Computed values

| Formula | Theory | VBM of the film relative to the substrate [eV] | CBM of the film relative to the substrate [eV] |
|---|---|---|---|
| R3m BaTiO3(11-20) on P63/mmc CaIn2P2(10-10) | r2SCAN+rVV10 with HSE06 band edges | -3.92 | -1.40 |
| tetragonal HfO2(100) grown on kesterite Cu2ZnSnS4(100) | r2SCAN+rVV10 with HSE06 band edges | -2.86 | 2.12 |
| trigonal MgBe2N2(10-11) grown on rhombohedral InGaZnO4(11-20) | r2SCAN+rVV10 with HSE06 band edges | 1.77 | 4.21 |
| cubic Xe(111) grown on grossite CaAl4O7(110) | r2SCAN+rVV10 with HSE06 band edges | -1.24 | -0.146 |
| tetragonal MgF2(101) grown on orthorhombic Te2SO7(110), lattice match 2 | r2SCAN+rVV10 with HSE06 band edges | -2.37 | 2.44 |
| orthorhombic BaTiO3(100) grown on cubic BaSnO3(110), lattice match 3 | r2SCAN+rVV10 with HSE06 band edges | 0.348 | 1.28 |
| monoclinic Nb2O5(100) grown on cubic AlP(110) | r2SCAN+rVV10 with HSE06 band edges | -2.33 | -0.487 |
| tetragonal Cu2ZnGeSe4(001) grown on tetragonal AlInP2(001) [zincblende (100)] | r2SCAN+rVV10 with HSE06 band edges | -0.34 | -1.73 |
| R-3c InF3(01-12) on P3121 Se(10-10), fit 2 | r2SCAN+rVV10 with HSE06 band edges | -4.94 | -0.0768 |
| tetragonal Cs2HgO2(001) grown on tetragonal AlInAs2(100) [zincblende (110)] | r2SCAN+rVV10 with HSE06 band edges | 0.47 | 2.48 |
| cubic NaF(100) grown on chalcopyrite AgInTe2(001) | r2SCAN+rVV10 with HSE06 band edges | -3.07 | 4.97 |
| F-43m VFeSb(100) on Pnnm FeAs2(101) | r2SCAN+rVV10 with HSE06 band edges | -0.25 | -0.13 |